Calculations on MgCd3Te4 (P-43m) with HISS yield a unit cell volume of 275.6 Å³ and a number of atoms in the cell of 8.

With GFN1-xTB (tight binding), we obtain for zinc-blende SiGe (F-43m) a cell volume V of 185.2 Å³ and a number of formula units Z of 4.